Simulation summary

GGA-PBEsol predicts that Zr₃Pt₂ (P-3m1, no. 164) has a frequency of the lowest Γ-point optical mode (negative values denote imaginary frequencies) of 55.54 cm⁻¹. PET-OMat-S (machine-learned potential) predicts that Sc₂Fe₂Zn (Immm, no. 71) has a frequency of the lowest Γ-point optical mode (negative values denote imaginary frequencies) of 127.8 cm⁻¹. HSE06+D3(BJ) predicts that TiNbSe₄ (P2/m, no. 10) has a frequency of the lowest Γ-point optical mode (negative values denote imaginary frequencies) of 123.6 cm⁻¹. GGA-PBEsol predicts that stannite-type Cu₂HgSiTe₄ has a frequency of the lowest Γ-point optical mode (negative values denote imaginary frequencies) of 35.84 cm⁻¹ and a κ_L along the c axis at room temperature of 2.836 W/m·K. SevenNet-l3i5 (machine-learned potential) predicts that Cu2HgSiSeTe3 (Cm) has a frequency of the lowest Γ-point optical mode (negative values denote imaginary frequencies) of 33.01 cm⁻¹. Stillinger-Weber (force field) gives CdZnHg₂STe₃ (Amm2, no. 38) a frequency of the lowest Γ-point optical mode (negative values denote imaginary frequencies) of 43.98 cm⁻¹. r2SCAN+D4 predicts that SrZnO₂ (R-3m, no. 166) (+2% biaxial strain parallel to (10-10), zero out-of-plane strain) has a frequency of the lowest Γ-point optical mode (negative values denote imaginary frequencies) of 114.3 cm⁻¹, a relative permittivity ε_r (electronic contribution, averaged over directions) of 3.159 and an orientationally averaged refractive index in the long-wavelength limit of 1.777. MACE-MPA-0 (machine-learned potential) gives zeta′-Au₅Sn a frequency of the lowest Γ-point optical mode (negative values denote imaginary frequencies) of 29.06 cm⁻¹. GGA-PBEsol predicts that half-Heusler TiCoAs has a frequency of the lowest Γ-point optical mode (negative values denote imaginary frequencies) of 258.4 cm⁻¹, a relative permittivity ε_r (electronic contribution, averaged over directions) of 18.97, an orientationally averaged refractive index in the long-wavelength limit of 4.356 and a signed birefringence (n_ε − n_ω) of 0.000. SevenNet-l3i5 (machine-learned potential) predicts that CdHg₆Se₅Te₂ (R3m, no. 160) (same cell size and shape as MgHg₆Se₅Te₂) has a frequency of the lowest Γ-point optical mode (negative values denote imaginary frequencies) of 13.19 cm⁻¹. r²SCAN gives SnTaNbO₆ (Cm, no. 8) a frequency of the lowest Γ-point optical mode (negative values denote imaginary frequencies) of -67.43 cm⁻¹, a relative permittivity ε_r (electronic contribution, averaged over directions) of 4.789 and an orientationally averaged refractive index in the long-wavelength limit of 2.188. r²SCAN gives AlB2-type VB₂ (strained +3% in shear between [0001] and [1-100]) a frequency of the lowest Γ-point optical mode (negative values denote imaginary frequencies) of 450.5 cm⁻¹. GGA-PBEsol gives ScZrSi₂P₂ (P4mm, no. 99) a frequency of the lowest Γ-point optical mode (negative values denote imaginary frequencies) of 85.64 cm⁻¹. rVV10 predicts that In₃AlS₆ (Cm, no. 8) has a frequency of the lowest Γ-point optical mode (negative values denote imaginary frequencies) of -42.52 cm⁻¹. GGA-PBEsol gives Y₂SnSe (R-3m, no. 166) a frequency of the lowest Γ-point optical mode (negative values denote imaginary frequencies) of 122.0 cm⁻¹, a ρ_ab (phonon-limited, 300 K) of 45.21 μΩ cm, a phonon-limited resistivity along the c axis at room temperature of 73.05 μΩ cm, an electron-phonon coupling strength λ of 0.313 and an average distance an electron travels between collisions at room temperature of 6.894 nm. GAM gives ZrNi₂Si₂ (I4/mmm, no. 139) (-0.75% biaxial strain parallel to (110)) a frequency of the lowest Γ-point optical mode (negative values denote imaginary frequencies) of 225.6 cm⁻¹. PET-OMat-S (machine-learned potential) predicts that Zr3VMoC5 (Cm) has a frequency of the lowest Γ-point optical mode (negative values denote imaginary frequencies) of 115.3 cm⁻¹. GGA-PBEsol gives A15 Cr₃Ge (-1% biaxial strain parallel to (001)) a frequency of the lowest Γ-point optical mode (negative values denote imaginary frequencies) of 159.1 cm⁻¹. r²SCAN predicts that MgHg₂Zn₂Te₅ (R3m, no. 160) has a frequency of the lowest Γ-point optical mode (negative values denote imaginary frequencies) of 17.93 cm⁻¹. GGA-PBEsol predicts that Hg₃Se₂Cl₂ (I2₁3, no. 199) has a frequency of the lowest Γ-point optical mode (negative values denote imaginary frequencies) of 18.98 cm⁻¹. MACE-MPA-0 (machine-learned potential) predicts that Ti3ReNi2 (P4/mmm) (-1.5% uniaxial strain along [100]) has a frequency of the lowest Γ-point optical mode (negative values denote imaginary frequencies) of 74.93 cm⁻¹. r²SCAN gives CsC (P-62m, no. 189) a frequency of the lowest Γ-point optical mode (negative values denote imaginary frequencies) of -47.02 cm⁻¹, a relative permittivity ε_r (electronic contribution, averaged over directions) of 2.934, an orientationally averaged refractive index in the long-wavelength limit of 1.713 and a signed birefringence (n_ε − n_ω) of 0.070. GGA-PBEsol gives In2Al2PAs3 (P3m1) (+1.2% biaxial strain in the (10-10) plane) a frequency of the lowest Γ-point optical mode (negative values denote imaginary frequencies) of 40.42 cm⁻¹. GGA-PBEsol predicts that Ca₄La₄IrRu (I4/mmm, no. 139) (-1% biaxial strain parallel to (001)) has a frequency of the lowest Γ-point optical mode (negative values denote imaginary frequencies) of -28.51 cm⁻¹. PET-OMAD-S (machine-learned potential) gives SiGe₇ (P-4m2, no. 115) (-3% uniaxial strain parallel to [110]) a frequency of the lowest Γ-point optical mode (negative values denote imaginary frequencies) of 65.41 cm⁻¹. GGA-PBEsol predicts that YCuTe₂ (P3m1, no. 156) has a frequency of the lowest Γ-point optical mode (negative values denote imaginary frequencies) of 70.92 cm⁻¹. PET-OMat-S+D3(BJ) (machine-learned potential) gives PtSe₂Br₆ (P-1, no. 2) a frequency of the lowest Γ-point optical mode (negative values denote imaginary frequencies) of 31.63 cm⁻¹. HSE gives ZrMn₂As₂ (I4/mmm, no. 139) a frequency of the lowest Γ-point optical mode (negative values denote imaginary frequencies) of 102.9 cm⁻¹. SevenNet-0 (machine-learned potential) predicts that Ga₃AlN₃As (Pm, no. 6) (+1.2% biaxial strain parallel to (001)) has a frequency of the lowest Γ-point optical mode (negative values denote imaginary frequencies) of 78.88 cm⁻¹. rVV10 predicts that WSnS₂Se₂ (P-3m1, no. 164) has a frequency of the lowest Γ-point optical mode (negative values denote imaginary frequencies) of 27.18 cm⁻¹. SevenNet-l3i5 (machine-learned potential) predicts that PdSnTe (F-43m, no. 216) has a frequency of the lowest Γ-point optical mode (negative values denote imaginary frequencies) of 43.21 cm⁻¹. PET-OMAD-S (machine-learned potential) predicts that Pb3ZnSnTe5 (R3m) has a frequency of the lowest Γ-point optical mode (negative values denote imaginary frequencies) of 24.10 cm⁻¹.